HSE06 gives CaMn3GaAl7Te16 (P1) a unit cell volume of 922.6 Å³ and a number of formula units Z of 1.

optB88-vdW gives BaCaTaNbO6 (F-43m) a unit-cell volume of 543.3 Å³ and a number of atoms in the cell of 40.

PBEsol predicts that CdPbP2 (I-42d) has a unit cell volume (Z = 4) of 424.7 Å³.

PBEsol gives MgRhSi2 (Cmcm) a volume of the unit cell of 239.6 Å³ and a number of atoms in the cell of 16.

r²SCAN predicts that MgRh2Si (Fm-3m) has a cell volume V of 210.8 Å³ and a number of atoms in the cell of 16.

r²SCAN predicts that Mg3TeO6 (magnesium orthotellurate) (R3) has a cell volume (hexagonal axes, 30 atoms) of 315.3 Å³ and a volume per atom of 10.51 Å³.

r²SCAN gives Ba3In2Al2 (C2/m) a volume of the unit cell (14 atoms) of 513.7 Å³ and a volume per atom of 36.69 Å³.

MACE-MPA-0 (machine-learned potential) gives NbMo (Cmmm) a volume of the conventional unit cell of 67.14 Å³, a number of atoms in the cell of 4 and a volume per atom of 16.79 Å³.

PBE predicts that ordered Al0.25Ga0.75P (P-43m) has a unit-cell volume of 167.6 Å³ and a number of atoms in the cell of 8.

EAM (force field) gives FeNiCu2 (P4mm) a unit cell volume of 46.55 Å³ and a number of formula units Z of 1.

r2SCAN+U gives Sr2MnTcO6 (P4/mmm) a unit-cell volume (10 atoms) of 118.2 Å³ and a volume per atom of 11.82 Å³.

revPBE+D3 predicts that alpha-beryllium bromide has a conventional cell volume of 306.5 Å³ and a number of formula units Z of 4.

r²SCAN predicts that DyInO3 (dysprosium indate) (Pnma) has a unit cell volume of 257.6 Å³ and a number of formula units Z of 4.

r2SCAN+rVV10 gives HgCdAs4 (Pc) a unit-cell volume of 323.9 Å³ and a number of formula units Z of 2.

HSE06 gives double perovskite Cs2InBiCl6 a conventional cell volume (Z = 4) of 1494 Å³.

PBEsol gives Mn2Fe4CoNi5 (Pmm2) a cell volume (Z = 1) of 126.9 Å³.